Simulation summary

Q: What does r2SCAN meta-GGA give for Ta<sub>3</sub>NbV<sub>4</sub>O<sub>20</sub> (Pm)?
A: The energy above the convex hull is 0.0 meV per atom, the cohesive energy (E<sub>coh</sub>) is 6.58 eV per atom, the density is 4.18 g cm⁻³ and the formation energy per atom including spin-orbit coupling is -2.803 eV per atom.

Task: estimate the r2SCAN meta-GGA result for orthorhombic B4MgMo (Immm, No. 71).
Answer: volume-normalised absorption cross-section of a small spherical particle in water over 400–700 nm 19 μm²/μm³ and volume-normalised absorption cross-section of a small spherical particle in water over 700–1350 nm 6.0 μm²/μm³

Task: estimate the r2SCAN+rVV10 result for GaMo<sub>3</sub>N<sub>5</sub> (P2<sub>1</sub>/m).
Answer: V/N 10.8 Å^3/atom

Q: What does r2SCAN meta-GGA give for La3Ir4Ga2 (C2/m) (remark: metallic, and in good metals electrons carry most of the heat)?
A: The B/G is 4.12, the P-wave velocity V<sub>P</sub> is 3.65 km s⁻¹, the S-wave velocity V<sub>S</sub> is 1.56 km s⁻¹, the average sound speed v<sub>avg</sub> is 1.76 km s⁻¹, the T<sub>D</sub> is 189 K and the minimum phonon thermal conductivity is 0.49 W/(m K).

Task: estimate the r2SCAN+rVV10 result for MnSn2Se3 (Pnma).
Answer: Mn 3d orbital occupancy per atom 5.3, manganese 3d band centre (filled states only, valence band top at zero) -3.28 eV, Sn 5s orbital occupancy per atom 1.9, tin 5s band centre (filled states only, valence band top at zero) -6.17 eV, Sn 5p orbital occupancy per atom 1.7 and Se 4p orbital occupancy per atom 4.7

Task: estimate the r2SCAN+rVV10 result for a (100)-oriented surface of BeZnSi<sub>2</sub>P<sub>4</sub> (I-4).
Answer: surface energy 1.28 J/m2

Task: estimate the HSE06 hybrid DFT result for (N<sub>2</sub>H<sub>5</sub>)<sub>4</sub>(P<sub>4</sub>O<sub>12</sub>) (P-1).
Answer: calculated direct band gap 6.99 eV and calculated SOC-corrected band gap 6.94 eV

Task: estimate the r2SCAN meta-GGA result for Sr2MgIrO6 (I4/m).
Answer: m<sub>h</sub>* (ab plane) 1.7 m0

Task: estimate the r2SCAN meta-GGA result for Ba<sub>2</sub>Ag<sub>6</sub>AlGa<sub>3</sub> (P-6m2).
Answer: V/N 22.0 Å^3/atom

Task: estimate the r2SCAN meta-GGA result for Nb<sub>4</sub>CN (C2/m).
Answer: volume-normalised absorption cross-section of a small spherical particle in water over 400–700 nm 12 μm²/μm³ and volume-normalised absorption cross-section of a small spherical particle in water over 700–1350 nm 5.0 μm²/μm³

Q: What does HSE06 hybrid DFT give for BiCuSnTe<sub>3</sub> (P2<sub>1</sub>/m)?
A: The calculated SOC-corrected band gap is 0.00 eV.

Q: What does HSE06+D3 give for a two-dimensional (2D) nanosheet of BaBi<sub>2</sub>O<sub>4</sub> (R-3m) (2-layer)?
A: The cleaving energy is 0.22 J/m2.

Task: estimate the r2SCAN meta-GGA result for Tm<sub>6</sub>ReO<sub>12</sub> (R-3).
Answer: rms atomic displacement of thulium per Cartesian direction at 298 K 0.067 Å, rms atomic displacement of rhenium per Cartesian direction at 298 K 0.055 Å and rms atomic displacement of oxygen per Cartesian direction at 298 K 0.081 Å

Q: What does r2SCAN+rVV10 give for the PdSe (001) (P4<sub>2</sub>/mbc)/CdGeAs<sub>2</sub> (100) (I-42d) interface?
A: The W<sub>sep</sub> is 1.05 J/m2, the shortest nearest-neighbor distance across the interface is 2.39 Å and the interface dipole (ID) is 0.92 eV.

Q: What does r2SCAN+rVV10 give for Rb2AuO2 (I4/mmm)?
A: The m<sub>e</sub>* (∥ ab) is 9.0 m0.

Q: What does HSE06 + spin-orbit coupling give for CB electrons in vacancy-ordered double perovskite dipotassium hexabromoplatinate?
A: The Seebeck coefficient at 900 K and a carrier concentration of 1e+18 cm⁻³ is -627 uV/K, the Seebeck coefficient at 900 K and a carrier concentration of 1e+19 cm⁻³ is -430 uV/K, the Seebeck coefficient at 900 K and a carrier concentration of 1e+20 cm⁻³ is -237 uV/K and the Seebeck coefficient at 900 K and a carrier concentration of 1e+21 cm⁻³ is -78 uV/K.